First-principles data

crystal, symmetry, functional, result
AlCu4Pd5, #123, r2SCAN, Al-site Vzz 0.11 ×10²¹ V/m²; η of the EFG at Al 0.00; abs(CQ) for Al 0.389 MHz; highest Al NQR frequency 0.117 MHz
Li5O5Re, #12, r2SCAN, Re-site Vzz -16.5 ×10²¹ V/m²; η of the EFG at Re 0.38; abs(CQ) for Re 776 MHz; highest Re NQR frequency 227 MHz
MnNi5Se, #123, r2SCAN, Mn-site Vzz -0.45 ×10²¹ V/m²; η of the EFG at Mn 0.00; abs(CQ) for Mn 3.60 MHz; highest Mn NQR frequency 1.08 MHz; Se-site Vzz 4.26 ×10²¹ V/m²; η of the EFG at Se 0.00
Cl2IIn, #2, r2SCAN+rVV10, In-site Vzz 0.93 ×10²¹ V/m²; η of the EFG at In 0.29; abs(CQ) for In 17.4 MHz; highest In NQR frequency 2.88 MHz; I-site Vzz -47.5 ×10²¹ V/m²; η of the EFG at I 0.33
FeLaNi4, #187, r2SCAN, La-site Vzz 4.46 ×10²¹ V/m²; η of the EFG at La 0.00; abs(CQ) for La 22.2 MHz; highest La NQR frequency 4.76 MHz; Fe-site Vzz -9.85 ×10²¹ V/m²; η of the EFG at Fe 0.00
Ac2Mn2O3Se2, I4/mmm, r2SCAN, Mn-site Vzz -7.32 ×10²¹ V/m²; η of the EFG at Mn 0.08; abs(CQ) for Mn 58.4 MHz; highest Mn NQR frequency 17.5 MHz; Ac-site Vzz 18.7 ×10²¹ V/m²; η of the EFG at Ac 0.00
Co2YZr2, #139, r2SCAN, Y-site Vzz 5.01 ×10²¹ V/m²; η of the EFG at Y 0.00; Zr-site Vzz 6.63 ×10²¹ V/m²; η of the EFG at Zr 0.00; abs(CQ) for Zr 28.2 MHz; highest Zr NQR frequency 8.46 MHz
AlGaIr2Li2Ta2, #115, r2SCAN, Li-site Vzz 0.00 ×10²¹ V/m²; Ga-site Vzz 0.21 ×10²¹ V/m²; η of the EFG at Ga 0.00; abs(CQ) for Ga 0.852 MHz; highest Ga NQR frequency 0.426 MHz; Al-site Vzz -0.062 ×10²¹ V/m²
La2Rh5P2, P4/mmm, r2SCAN, P-site Vzz 5.32 ×10²¹ V/m²; η of the EFG at P 0.00
La2Zn5Sn, Cmcm, r2SCAN, Sn-site Vzz -7.93 ×10²¹ V/m²; η of the EFG at Sn 0.34
Bi3SbTe6, #166, r2SCAN+rVV10, Bi-site Vzz 3.94 ×10²¹ V/m²; η of the EFG at Bi 0.05; abs(CQ) for Bi 40.2 MHz; highest Bi NQR frequency 6.70 MHz; Sb-site Vzz -0.51 ×10²¹ V/m²; η of the EFG at Sb 0.00
NH4Fe(HCO2)Cl2, #15, r2SCAN+U+rVV10, Cl-site Vzz -4.20 ×10²¹ V/m²; η of the EFG at Cl 0.17; abs(CQ) for Cl 8.29 MHz; highest Cl NQR frequency 4.16 MHz
AgO8Se2Y, #148, r2SCAN, Ag-site Vzz 0.089 ×10²¹ V/m²; η of the EFG at Ag 0.00; Y-site Vzz -2.88 ×10²¹ V/m²; η of the EFG at Y 0.00; Se-site Vzz -6.54 ×10²¹ V/m²; η of the EFG at Se 0.00
Ru2CrGe, P4/mmm, r2SCAN, Ru-site Vzz 0.94 ×10²¹ V/m²; η of the EFG at Ru 0.22; abs(CQ) for Ru 10.4 MHz; highest Ru NQR frequency 3.10 MHz; Cr-site Vzz -1.61 ×10²¹ V/m²; η of the EFG at Cr 0.00
Cl6CsRb2Y, #14, r2SCAN+rVV10, Cs-site Vzz -5.72 ×10²¹ V/m²; η of the EFG at Cs 0.98; abs(CQ) for Cs 0.474 MHz; highest Cs NQR frequency 0.091 MHz; Rb-site Vzz 3.09 ×10²¹ V/m²; η of the EFG at Rb 0.50
CdI2-type titanium dichloride, #164, r2SCAN+U+rVV10, Ti-site Vzz 4.86 ×10²¹ V/m²; η of the EFG at Ti 0.37; abs(CQ) for Ti 29.0 MHz; highest Ti NQR frequency 6.13 MHz; Cl-site Vzz -0.90 ×10²¹ V/m²; η of the EFG at Cl 0.62
CaRh6SiSn3, #187, r2SCAN, Si-site Vzz 0.82 ×10²¹ V/m²; η of the EFG at Si 0.00
C8H5BrN2S, P-1, r2SCAN+rVV10, S-site Vzz 15.4 ×10²¹ V/m²; η of the EFG at S 0.52; abs(CQ) for S 25.9 MHz; highest S NQR frequency 13.5 MHz; Br-site Vzz 83.5 ×10²¹ V/m²; η of the EFG at Br 0.04
AsInNi6, #123, r2SCAN, In-site Vzz 1.61 ×10²¹ V/m²; η of the EFG at In 0.00; abs(CQ) for In 30.1 MHz; highest In NQR frequency 5.02 MHz; As-site Vzz -1.58 ×10²¹ V/m²; η of the EFG at As 0.00
C5H5BrN2, P21/c, r2SCAN+rVV10, Br-site Vzz 72.3 ×10²¹ V/m²; η of the EFG at Br 0.06; abs(CQ) for Br 539 MHz; highest Br NQR frequency 270 MHz
CaIn5S8, #216, r2SCAN+rVV10, Ca-site Vzz 0.00 ×10²¹ V/m²
SbSc7, #225, r2SCAN, Sb-site Vzz 0.00 ×10²¹ V/m²
AcAgOSe, #129, r2SCAN, Ag-site Vzz -1.30 ×10²¹ V/m²; η of the EFG at Ag 0.00; Ac-site Vzz 22.7 ×10²¹ V/m²; η of the EFG at Ac 0.00; O-site Vzz 0.40 ×10²¹ V/m²; η of the EFG at O 0.00
Au4Ba2Ga3Pd, #115, r2SCAN, Ba-site Vzz -1.42 ×10²¹ V/m²; abs(CQ) for Ba 8.10 MHz; highest Ba NQR frequency 4.05 MHz; Pd-site Vzz 1.78 ×10²¹ V/m²; η of the EFG at Pd 0.00
Ga8Pd, #139, r2SCAN, Pd-site Vzz -7.71 ×10²¹ V/m²; η of the EFG at Pd 0.00; abs(CQ) for Pd 123 MHz; highest Pd NQR frequency 36.9 MHz
Ge2IrMnY, #119, r2SCAN, Y-site Vzz -2.07 ×10²¹ V/m²; η of the EFG at Y 0.28; η of the EFG at Mn 0.93; abs(CQ) for Mn 6.88 MHz; highest Mn NQR frequency 1.84 MHz
ILiO6Sr2, #12, r2SCAN, Li-site Vzz 0.013 ×10²¹ V/m²; η of the EFG at Li 0.93; abs(CQ) for Li 0.013 MHz; highest Li NQR frequency 0.007 MHz; Sr-site Vzz -1.63 ×10²¹ V/m²; η of the EFG at Sr 0.56
PdTi2V, #123, r2SCAN, Ti-site Vzz 0.69 ×10²¹ V/m²; η of the EFG at Ti 0.59; abs(CQ) for Ti 4.15 MHz; highest Ti NQR frequency 0.856 MHz; V-site Vzz 4.58 ×10²¹ V/m²; η of the EFG at V 0.04
CsMnO2, #15, r2SCAN+U, Cs-site Vzz -9.76 ×10²¹ V/m²; η of the EFG at Cs 0.14; abs(CQ) for Cs 0.810 MHz; highest Cs NQR frequency 0.173 MHz; Mn-site Vzz 12.5 ×10²¹ V/m²; η of the EFG at Mn 0.24
C4H12N2S2Zn, #15, r2SCAN+rVV10, N-site Vzz -5.87 ×10²¹ V/m²; η of the EFG at N 0.49; abs(CQ) for N 2.90 MHz; highest N NQR frequency 2.53 MHz; Zn-site Vzz -4.61 ×10²¹ V/m²; η of the EFG at Zn 0.23
Na5GaSn2, P21/m, r2SCAN, Ga-site Vzz -16.0 ×10²¹ V/m²; η of the EFG at Ga 0.03; abs(CQ) for Ga 66.0 MHz; highest Ga NQR frequency 33.0 MHz
Al2Ni5Zn, #139, r2SCAN, Zn-site Vzz 1.09 ×10²¹ V/m²; η of the EFG at Zn 0.00; abs(CQ) for Zn 3.20 MHz; highest Zn NQR frequency 0.961 MHz; Al-site Vzz -0.07 ×10²¹ V/m²; η of the EFG at Al 0.00